compound; symmetry; functional; result
V6TaMn; Cmmm, no. 65; r²SCAN; unit-cell volume (16 atoms) 216.1 Å³
GaVO4; F-43m; LAK; "unit-cell volume (Z = 4) 550.7 Å³; volume per atom 22.95 Å³"
Pd3Te4; C2/m, no. 12; r²SCAN+rVV10; unit cell volume (Z = 2) 325.4 Å³
CsRbF2; P4/mmm, no. 123; SevenNet-l3i5+D3(BJ) (machine-learned potential); cell volume V (4 atoms) 88.68 Å³
Pb2ZrTiO6; P4mm, no. 99; PET-MAD-S 1.6+D3(BJ) (machine-learned potential); cell volume (10 atoms) 135.5 Å³
TaVO5; Cmmm; CHGNet 0.3.0 (machine-learned potential); "volume of the conventional unit cell (Z = 4) 497.1 Å³; volume per atom 17.75 Å³"
NdGeF; Cmcm, no. 63; r²SCAN; "cell volume V 224.3 Å³; number of formula units Z 4"
Rb2BaCr3F12; R-3m; r²SCAN+U; "unit-cell volume (hexagonal axes) 865.1 Å³; number of formula units Z 3"